First-principles data

rhombohedral neptunium monocarbide (space group #166); r²SCAN; average Bader charge of Np: 1.73 e; average Bader charge of C: -1.73 e
Sc3Co2ZnIn3 (space group P-6); r²SCAN; average Bader charge of Sc: 1.47 e; average Bader charge of Co: -1.11 e; average Bader charge of Zn: -0.84 e; average Bader charge of In: -0.45 e
orthorhombic Ba$_{7}$In$_{3}$N$_{2}$ (space group #65); r²SCAN; average Bader charge of Ba: 1.14 e; average Bader charge of In: -1.43 e; average Bader charge of N: -1.85 e
monoclinic Ni$_{4}$P$_{16}$V (space group #15); r²SCAN; average Bader charge of V: 1.22 e; average Bader charge of Ni: 0.22 e; average Bader charge of P: -0.13 e
orthorhombic lanthanum polyphosphate (space group #20); r²SCAN; average Bader charge of La: 2.38 e; average Bader charge of P: 3.89 e; average Bader charge of O: -1.56 e
orthorhombic Cr$_{2}$MnO$_{8}$Sb (space group #65); r2SCAN+U; average Bader charge of Mn: 2.05 e; average Bader charge of Cr: 2.02 e; average Bader charge of Sb: 3.11 e; average Bader charge of O: -1.15 e
monoclinic Am$_{2}$RbS$_{8}$Sb (space group #8); r2SCAN+rVV10; average Bader charge of Rb: 0.82 e; average Bader charge of Am: 1.80 e; average Bader charge of Sb: 1.28 e; average Bader charge of S: -0.71 e
tetragonal CrFe$_{2}$V$_{3}$ (space group #123); r²SCAN; average Bader charge of V: 0.67 e; average Bader charge of Cr: -0.39 e; average Bader charge of Fe: -0.82 e
monoclinic Pt$_{3}$Ta (space group #11); r²SCAN; average Bader charge of Ta: 1.84 e; average Bader charge of Pt: -0.61 e
tetragonal GaSbZr$_{4}$ (space group #124); r²SCAN; average Bader charge of Zr: 0.76 e; average Bader charge of Ga: -1.64 e; average Bader charge of Sb: -1.41 e
monoclinic CuO$_{5}$SrTe (space group #15); r2SCAN+U; average Bader charge of Sr: 1.66 e; average Bader charge of Cu: 1.23 e; average Bader charge of Te: 3.45 e; average Bader charge of O: -1.27 e
Hf2Ag3In2 (space group C2/m); r²SCAN; average Bader charge of Hf: 0.79 e; average Bader charge of Ag: -0.37 e; average Bader charge of In: -0.24 e
orthorhombic Fe$_{5}$Si$_{3}$ (space group #65); r²SCAN; average Bader charge of Fe: -0.20 e; average Bader charge of Si: 0.34 e
tetragonal AlLaSc (space group #129); r²SCAN; average Bader charge of La: 0.60 e; average Bader charge of Sc: 1.06 e; average Bader charge of Al: -1.61 e
Rb2MgPu3O12 (space group P-1); r2SCAN+U; average Bader charge of Rb: 0.93 e; average Bader charge of Mg: 1.78 e; average Bader charge of Pu: 2.77 e; average Bader charge of O: -1.00 e
orthorhombic C$_{4}$Nb$_{3}$Ta (space group #65); r²SCAN; average Bader charge of Ta: 2.03 e; average Bader charge of Nb: 1.84 e; average Bader charge of C: -1.89 e
tetragonal Ca$_{2}$ScY (space group #99); r²SCAN; average Bader charge of Ca: 0.95 e
monoclinic Ag$_{6}$AuBa$_{2}$Zn (space group #12); r²SCAN; average Bader charge of Ba: 1.34 e; average Bader charge of Ag: -0.33 e; average Bader charge of Au: -0.72 e; average Bader charge of Zn: 0.05 e
rhombohedral N$_{2}$Zr$_{3}$ (space group #167); r²SCAN; average Bader charge of Zr: 1.29 e; average Bader charge of N: -1.93 e
Li2RhGe2 (space group R-3m); r²SCAN; average Bader charge of Li: 0.85 e; average Bader charge of Rh: -0.98 e; average Bader charge of Ge: -0.36 e
Pd3CuAu2 (space group Cmmm); r²SCAN; average Bader charge of Pd: -0.03 e; average Bader charge of Cu: 0.32 e; average Bader charge of Au: -0.11 e
ScFeRhSi2 (space group I-4m2); r²SCAN; average Bader charge of Sc: 1.65 e; average Bader charge of Fe: -0.24 e; average Bader charge of Rh: -1.55 e; average Bader charge of Si: 0.06 e
orthorhombic La$_{3}$O$_{7}$Sb (space group #63); r²SCAN; average Bader charge of La: 2.16 e; average Bader charge of Sb: 3.03 e; average Bader charge of O: -1.36 e
YCrF6 (space group C2/m); r2SCAN+U+rVV10; average Bader charge of Y: 2.44 e; average Bader charge of Cr: 2.07 e; average Bader charge of F: -0.75 e
hexagonal AlScY (space group #189); r²SCAN; average Bader charge of Y: 1.33 e; average Bader charge of Sc: 1.15 e; average Bader charge of Al: -2.48 e
triclinic LiMoS$_{2}$ (space group #2); r²SCAN; average Bader charge of Li: 0.89 e; average Bader charge of Mo: 1.24 e; average Bader charge of S: -1.07 e
hexagonal AmO$_{11}$Ta$_{4}$ (space group #182); r²SCAN; average Bader charge of Am: 1.84 e; average Bader charge of Ta: 3.03 e; average Bader charge of O: -1.27 e
CuMnAsO6 (space group P-31c); r2SCAN+U; average Bader charge of Cu: 1.49 e; average Bader charge of Mn: 2.03 e; average Bader charge of As: 2.89 e; average Bader charge of O: -1.07 e
monoclinic Cl$_{6}$KPuTl$_{2}$ (space group #14); r2SCAN+U; average Bader charge of K: 0.87 e; average Bader charge of Tl: 0.77 e; average Bader charge of Pu: 2.06 e; average Bader charge of Cl: -0.75 e
tetragonal Cu$_{3}$Fe (space group #123); r²SCAN; average Bader charge of Fe: 0.28 e; average Bader charge of Cu: -0.09 e
La4PtGa (space group P21/m); r²SCAN; average Bader charge of La: 0.97 e; average Bader charge of Pt: -2.12 e; average Bader charge of Ga: -1.76 e
TaNb2Sb (space group P42/mmc); r²SCAN; average Bader charge of Ta: 0.28 e; average Bader charge of Nb: 0.42 e; average Bader charge of Sb: -1.11 e